Computed values

rhombohedral CaNi4O8 (R-3m), Pd-for-Ni substitution (site 1 of 2), 1 out of 8 by PBEsol+DMFT => largest screened d-shell local moment in the paramagnetic phase 1.753 μ_B, largest instantaneous d-shell moment m_inst 1.827 μ_B
cubic TlNiF3 (Pm-3m), constrained to the TlPdF3 lattice by PBEsol+DMFT => largest screened d-shell local moment in the paramagnetic phase 1.948 μ_B, largest instantaneous d-shell moment m_inst 1.961 μ_B
orthorhombic SrCu2O3 (Cmmm), under +2.4% shear between [001] and [010] by PBEsol+DMFT => largest screened d-shell local moment in the paramagnetic phase 0.796 μ_B, largest instantaneous d-shell moment m_inst 0.921 μ_B
orthorhombic Pt5NiGe3 (Amm2) by PBEsol+DMFT => largest screened d-shell local moment in the paramagnetic phase 0.051 μ_B, largest instantaneous d-shell moment m_inst 0.964 μ_B, QP mass enhancement 1.087
TiTaW2Si2 (Fmm2) by PBEsol+DMFT => largest screened d-shell local moment in the paramagnetic phase 0.139 μ_B, largest instantaneous d-shell moment m_inst 1.615 μ_B, QP mass enhancement 1.045
tetragonal CaLaCo4P4(101) slab (P4/mmm), thickness t = 14.2 Å by PBEsol+DMFT => largest screened d-shell local moment in the paramagnetic phase 0.386 μ_B, largest instantaneous d-shell moment m_inst 1.399 μ_B, QP mass enhancement 1.450
tetragonal Cs2NiH5 (P4/mmm) by PBEsol+DMFT => largest screened d-shell local moment in the paramagnetic phase 0.023 μ_B, largest instantaneous d-shell moment m_inst 0.932 μ_B, QP mass enhancement 1.049
FePb4 (P4/mcc) by PBEsol+DMFT => largest screened d-shell local moment in the paramagnetic phase 1.714 μ_B, largest instantaneous d-shell moment m_inst 2.310 μ_B, QP mass enhancement 3.410
tetragonal RhNi3Pd2 (P4/mmm) by PBEsol+DMFT => largest screened d-shell local moment in the paramagnetic phase 0.560 μ_B, largest instantaneous d-shell moment m_inst 1.284 μ_B, QP mass enhancement 1.875
monoclinic Y5Rh2O12 (C2/m), under 16 GPa by PBEsol+DMFT => largest screened d-shell local moment in the paramagnetic phase 0.827 μ_B, largest instantaneous d-shell moment m_inst 1.523 μ_B
orthorhombic Cr5Mn (Cmmm) by PBEsol+DMFT => largest screened d-shell local moment in the paramagnetic phase 0.354 μ_B, largest instantaneous d-shell moment m_inst 1.985 μ_B, QP mass enhancement 1.315
monoclinic ZrNbNiP(010) slab (P2_1/m), thickness t = 3.6 Å by PBEsol+DMFT => largest screened d-shell local moment in the paramagnetic phase 0.142 μ_B, largest instantaneous d-shell moment m_inst 1.774 μ_B, QP mass enhancement 1.135